crystal; space group; method; remark; result
C4H7N8NaO3; P-1; r2SCAN+rVV10; -; "elastic constant (C24) 5.2 GPa; elastic constant (C25) 1.5 GPa; elastic constant (C26) -4.5 GPa; elastic constant (C34) 7.5 GPa; elastic constant (C35) 4.2 GPa; elastic constant (C36) -0.3 GPa"
Ca2P2O7; P21/c; r2SCAN; elastically unstable; "elastic constant (C44) 43.8 GPa; elastic constant (C55) 27.5 GPa; elastic constant (C66) 0.1 GPa; elastic constant (C15) 16.5 GPa; elastic constant (C25) -4.4 GPa; elastic constant (C35) 18.1 GPa"